{"formula": "orthorhombic Mg₃NiSi₂O₈", "sg": "Pmc2₁", "xc": "DFT (PBEsol)", "unit cell volume (Z = 2) [Å³]": 286.4, "volume per atom [Å³]": 10.23}
{"formula": "orthorhombic Co₅Al₆", "sg": "Immm", "xc": "DFT (PBEsol)", "unit cell volume (Z = 2) [Å³]": 266.3}
{"formula": "In4As3Bi", "sg": "P-43m", "xc": "GFN1-xTB (tight binding)", "unit cell volume [Å³]": 250.9, "number of atoms in the cell": 8}
{"formula": "orthorhombic NbW₃Mo₂", "sg": "Imma", "xc": "r2SCAN meta-GGA", "unit cell volume (24 atoms) [Å³]": 386.6}
{"formula": "CaZn11", "sg": "I41/amd", "xc": "r2SCAN meta-GGA", "unit cell volume [Å³]": 743.5, "number of atoms in the cell": 48}
{"formula": "orthorhombic AlB₃As₄", "sg": "Imm2", "xc": "DFT-LDA", "unit cell volume (16 atoms) [Å³]": 303.6}
{"formula": "hexagonal Ce₂Os₂I", "sg": "P-6m2", "xc": "r2SCAN meta-GGA", "unit cell volume [Å³]": 142.6, "number of atoms in the cell": 5}
{"formula": "VSi", "sg": "Fm-3m", "xc": "r2SCAN meta-GGA", "unit cell volume [Å³]": 115.3, "number of formula units Z": 4, "volume per atom [Å³]": 14.42}
{"formula": "cubic ScAgO₃", "sg": "Pm-3m", "xc": "DFT (PBEsol)", "unit cell volume (Z = 1) [Å³]": 61.18}
{"formula": "tetragonal Y₂ScAg", "sg": "P4mm", "xc": "r2SCAN meta-GGA", "unit cell volume [Å³]": 106.8, "number of atoms in the cell": 4}
{"formula": "hexagonal Al₄SbPS₃", "sg": "P-6m2", "xc": "PET-OMat-S+D3(BJ) (machine-learned potential)", "unit cell volume [Å³]": 183.5, "number of formula units Z": 1}
{"formula": "hcp Zn", "sg": "P63/mmc", "xc": "revPBE+D3", "unit cell volume (2 atoms) [Å³]": 27.62}
{"formula": "Cr3Si-type Nb₃Rh", "xc": "r2SCAN meta-GGA", "unit cell volume (8 atoms) [Å³]": 136.4}
{"formula": "orthorhombic Zr₂Ta₂CoIrSi₄", "sg": "C222", "xc": "HSE06 hybrid DFT", "remark": "doubtful", "unit cell volume (Z = 2) [Å³]": 325.8}
{"formula": "monoclinic Ca₈Ga₂Si", "sg": "C2/m", "xc": "r2SCAN meta-GGA", "unit cell volume (22 atoms) [Å³]": 666.5, "volume per atom [Å³]": 30.30}
{"formula": "trigonal HfMoCN", "sg": "P3m1", "xc": "DFT (PBEsol)", "unit cell volume (4 atoms) [Å³]": 43.80}